Calculated properties

1. YAu₄Ag₂ (I4/mmm): MS2 volume of the unit cell (14 atoms) 263.2 Å³